Calculated properties

Cd(0001)/Al2O3(100) (β-gallia type) interface
functional: r2SCAN+rVV10
metal–substrate distance: 3.18 angstrom

Ba(110)/bixbyite-type Sc2O3(110) interface
functional: r2SCAN+rVV10
metal–substrate distance: 2.25 angstrom

Sn(100) on CaWO4(112) (scheelite structure)
functional: r2SCAN+rVV10
metal–substrate distance: 2.11 angstrom

Re(0001) on BN(110) (zinc blende structure)
functional: r2SCAN+rVV10
metal–substrate distance: 1.92 angstrom

V(110)/fluorite-type SrF2(111) interface
functional: r2SCAN+rVV10
metal–substrate distance: 2.23 angstrom

TiAl(101)/orthorhombic perovskite-type YAlO3(100) interface
functional: r2SCAN+rVV10
metal–substrate distance: 1.71 angstrom

Cu(111)/Ga2O3(010) (β-gallia type) interface
functional: r2SCAN+rVV10
metal–substrate distance: 1.89 angstrom

CuAu(101) on CaWO4(001) (scheelite structure)
functional: r2SCAN+rVV10
metal–substrate distance: 2.37 angstrom

Pt(111)/GeO2(0001) (quartz type) interface
functional: r2SCAN+rVV10
metal–substrate distance: 3.01 angstrom

Au(111)/fluorite-type CdF2(111) interface
functional: r2SCAN+rVV10
metal–substrate distance: 2.44 angstrom